compound & space group & case & method & remark & result \\
\hline
parascandolaite (potassium magnesium trifluoride) & - & n-type carriers & HSE06 + SOC & - & highest power factor normalised by the relaxation time at 300 K 3.0 ×10¹⁰ W/(m K² s); highest power factor normalised by the relaxation time at 600 K 8.4 ×10¹⁰ W/(m K² s); highest power factor normalised by the relaxation time at 900 K 15 ×10¹⁰ W/(m K² s) \\
Cu$_{2}$NiPS$_{4}$ & #82 & - & DFT-r2SCAN & - & shear modulus G 32.2 GPa; modulus of elasticity in tension 86.2 GPa; Poisson ratio (ν) 0.34; mass density 4.22 g/cm³; hydrostatic bulk modulus 87.8 GPa; A$_{U}$ 0.22 \\
AgCrO$_{4}$ & #12 & - & DFT-HSE06 & - & calculated E$_{g}$^dir 1.97 eV \\
TiFePd2 & P4/mmm & - & DFT-r2SCAN & - & ε″ (interband, 0.5 eV) 31; ε″ (interband, 0.75 eV) 27; ε″ (interband, 1 eV) 27; ε″ (interband, 1.25 eV) 31; ε″ (interband, 1.5 eV) 39; ε″ (interband, 2 eV) 34 \\
GaSe$_{2}$ & #1 & ε_[100] = +1.6%, uniaxial & M08-HX & - & calculated energy band gap 4.04 eV \\
BaPb$_{2}$O$_{3}$ & #71 & - & DFT (LDA) & - & electron band mass 0.26 m_0 \\
FeNi3 & I4/mmm & - & DFT-r2SCAN & - & plasma energy 6.34 eV; root-mean-square Fermi velocity 3.98 ×10⁵ m/s; interconnect figure of merit ρλ 8.14 ×10⁻¹⁶ Ω m²; plasma frequency along the direction where it is lowest 6.31 eV; ħω_p (max) 6.40 eV; resistivity–mean free path product along the best axis 7.56 ×10⁻¹⁶ Ω m² \\
Zr$_{2}$Co$_{3}$Ni & #166 & - & DFT-r2SCAN & - & average Bader charge of Zr 1.40 e; average Bader charge of Co -0.65 e; average Bader charge of Ni -0.87 e \\
Sc2TiN3 & P-3m1 & - & DFT-r2SCAN & - & magnetic moment per atom 0.00 μB per atom \\
Cu3TaSe2S2 & Cmm2 & at 600 K & DFT-r2SCAN & - & median mean free path of heat carriers 37 nm; median velocity of the phonons responsible for heat conduction 1.9 km/s; median relaxation time τ of the heat carriers 17 ps \\
Ba10CuZn4W5O30 & C2/m & - & DFT-HSE06 & - & calculated energy band gap 3.44 eV \\
La$_{8}$In$_{3}$ & #12 & - & DFT-r2SCAN & - & lanthanum 5d density of states at the Fermi energy per eV per lanthanum atom 1.04; lanthanum 4f density of states at the Fermi energy per eV per lanthanum atom 0.11; indium 5s density of states at the Fermi energy per eV per indium atom 0.019; indium 5p density of states at the Fermi energy per eV per indium atom 0.30 \\
C$_{10}$H$_{14}$Cu$_{2}$I$_{2}$N$_{4}$Se$_{2}$ & #14 & H-site vacancy, Wyckoff 4e, x = 0.42, y = 0.17, z = 0.08 & r2SCAN+rVV10 with HSE06 band edges & further charges may be stable & E$_{ZPL}$ (hole capture, initial charge -1) 2.02 eV; E$_{rel}$ (h⁺ capture at q = -1) 0.46 eV; mean phonon energy E$_{ph}$ for capture of a hole by the -1 charge state 97 meV; classical hole capture barrier (q = -1) 1.31 eV; luminescence peak if a centre of charge -1 captures a hole radiatively 1.56 eV; PL FWHM (300 K, hole capture, initial charge -1) 0.51 eV \\
NiAu$_{2}$Sb$_{6}$ & #162 & (11$\bar{2}$0) surface plane, 6.8 Å thick layer & optB88-vdW & - & conduction band minimum below the vacuum level 4.89 eV \\
Mo2Sn3Ge & Fmm2 & on the lattice of Mo2Sn3Pb & HSEsol & - & calculated energy band gap 0.00 eV \\
Lu$_{2}$ZrO$_{5}$ & #63 & O-site vacancy, crystallographic site 8f, atomic coordinates (0, 0.05, 0.62) & r2SCAN with HSE06 band edges & - & PL FWHM (300 K, hole capture, initial charge +1) 0.66 eV \\
Tl$_{2}$Sn$_{3}$I$_{8}$ & #12 & - & r2SCAN+rVV10 & - & I 5p PDOS per atom integrated over occupied states 5.2; mean energy of the filled iodine 5p states measured from the valence band edge -2.04 eV \\
CsCu3O2 & P-3m1 & - & DFT-r2SCAN & - & frequency-pressure slope of the highest phonon mode 8.3 cm-1/GPa; Grüneisen constant of the highest-frequency vibration 0.26; smallest Gruneisen parameter of phonon modes at 50 cm-1 and above -0.2; bulk modulus B 20 GPa \\
Au$_{6}$Zn$_{2}$Al & #12 & - & DFT-r2SCAN & - & gold 5d density of states at the Fermi energy per eV per gold atom 0.052; zinc 3d density of states at the Fermi energy per eV per zinc atom 0.004; aluminum 3p density of states at the Fermi energy per eV per aluminum atom 0.29 \\
C$_{16}$H$_{32}$CoN$_{6}$O$_{14}$ & #2 & - & r2SCAN+rVV10 & - & calculated energy band gap 1.72 eV \\
BiMg30NiO32 & Pmmm & - & r2SCAN+U & - & density of states effective mass for electrons 0.52 m_0; effective density of states for electrons at T = 300 K 9.5e+18 cm^-3; gap to the next-higher conduction band in the same spin channel 0.55 eV; energy separation to the opposite-spin conduction band minimum 0.01 eV; density of states effective mass of holes 9.3 m_0; 300 K effective density of valence-band states N$_{V}$ 7.1e+20 cm^-3 \\
monoclinic zinc diarsenide & - & As-site vacancy, Wyckoff 4e, x = 0.39, y = 0.58, z = 0.72 & r2SCAN with HSE06 band edges & further charges may be stable & (+1/0) level relative to the valence band maximum 0.90 eV; (+1/0) level's depth below the conduction band minimum 0.02 eV \\
PtCuAgAu & #99 & - & DFT-r2SCAN & - & volume-normalised absorption cross-section of a small spherical particle in water over 400–700 nm 21 μm²/μm³; volume-normalised absorption cross-section of a small spherical particle in water over 700–1350 nm 4.3 μm²/μm³ \\
ordered Cd$_{0.8}$Hg$_{0.2}$Te$_{0.4}$Se$_{0.6}$ & #8 & (100) plane strained biaxially by +3%, remaining dimensions unchanged & DFT-HSE06 & - & calculated energy band gap 0.41 eV \\
scandium sesquitelluride & #12 & - & r2SCAN+rVV10 & - & electron band mass 0.38 m_0 \\
KNaSi2O5 & P21/c & - & DFT-r2SCAN & - & stiffness coefficient c$_{46}$ 0.6 GPa \\
Mg2ScPd2 & P-3m1 & Ag substituting for Mg, 1 in 12 & DFT-r2SCAN & - & mean density of states in a window of roughly ±0.4 eV centred on E$_{F}$ 0.506 states/eV per atom \\
Ag$_{3}$BiTe$_{3}$ & #148 & - & r2SCAN+rVV10 & - & Te-site V$_{zz}$ -14.5 ×10²¹ V/m²; EFG asymmetry parameter η at the Te site 0.23 \\
Cu$_{3}$HgZn$_{2}$GaSiTe$_{8}$ & #16 & - & DFT-HSE06 & - & calculated E$_{g}$^dir 1.15 eV; mass density 6.01 g/cm³; energy above the lowest-energy combination of other phases 10 meV per atom \\
RbNaNiAs$_{2}$ & #63 & - & DFT-HSE06 & - & calculated energy band gap 1.42 eV \\
PrPmV$_{2}$O$_{8}$ & #119 & - & DFT-HSE06 & 4f levels left out & calculated energy band gap 4.52 eV \\
Gd$_{7}$AlV$_{8}$O$_{32}$ & #42 & - & DFT-HSE06 & - & calculated energy band gap 4.44 eV \\